First-principles data

HSE06 run on orthorhombic La6SiN4 (space group Cmcm) finished: theoretical band-gap energy = 0.00 eV
HSE06 run on monoclinic Ag2MoTe4O12 (space group C2/c) finished: theoretical band-gap energy = 3.36 eV
HSE06 run on SrCaSi (space group P42/mmc) finished: theoretical band-gap energy = 0.62 eV
HSEsol run on Ca3Cr2Si3O12 garnet finished: theoretical band-gap energy = 5.33 eV
HSE06 run on monoclinic C13H9ClN2O2 (space group P21) finished: theoretical band-gap energy = 2.84 eV
HSE06 run on trigonal Pd-Au-Ag-In compound PdAu2AgIn (space group P3m1) finished: theoretical band-gap energy = 0.00 eV
HSE06 run on UOCl (space group R-3m) finished: theoretical band-gap energy = 0.34 eV
r2SCAN run on tetragonal iridium chromium germanide Ir2CrGe (space group I4/mmm) finished: theoretical band-gap energy = 0.00 eV
r2SCAN run on hexagonal B2Cl3I3 (space group P-6), at 1 GPa finished: theoretical band-gap energy = 3.00 eV
TM run on tetragonal Pb4MgTeSe4 (space group I4/m) finished: theoretical band-gap energy = 0.90 eV
r2SCAN run on tetragonal barium bismuth oxide Ba3Bi2O6 (space group I4/mmm) finished: theoretical band-gap energy = 0.72 eV
DD-PBE0 run on monoclinic silver lead oxide Ag2PbO2 (space group C2/c), -2.4% biaxial strain in the (010) plane finished: theoretical band-gap energy = 2.12 eV